Calculations on tetragonal Mn-Al compound MnAl₃ (I4/mmm, No. 139) with r2SCAN, from the optical spectrum yield a plasma energy of the free electrons of 3.99 eV.
With r2SCAN+rVV10, from the optical spectrum, we obtain for rhombohedral zinc indium tin oxide ZnIn₂₂SnO₃₂ (R3m, No. 160) a plasma energy of the free electrons of 2.19 eV.
Calculations on hexagonal zirconium aluminum carbide Zr₄Al₅C₇ (P6₃/mmc, No. 194) with r2SCAN+rVV10, from the optical spectrum yield a plasma energy of the free electrons of 3.58 eV.
Calculations on cubic Cu-Al compound Cu₇Al (Fm3̄m, No. 225) with r2SCAN, from the optical spectrum yield a plasma energy of the free electrons of 7.91 eV.
With r2SCAN, from the optical spectrum, we obtain for hexagonal Nb-Cr compound NbCr₂ (P6₃/mmc, No. 194) a plasma energy of the free electrons of 3.07 eV.